First-principles data

HSE06 hybrid DFT gives Sn₅Se₄S (I4/mmm) a calculated bandgap of 0.0 eV.
HSE06 hybrid DFT gives Ca incorporated on the Hf sublattice paired with F incorporated on the O sublattice in monoclinic HfO₂ (P2₁/c) (remark: the host may rearrange around Ca_Hf–F_O(+1)) a (+1/-1) charge transition level above the VBM of 0.94 eV and a (+1/-1) charge transition level below the CBM of 4.74 eV.